Task: estimate the r²SCAN result for beta-copper pyrophosphate in C2/m.
Answer: elastic tensor component C46 25.7 GPa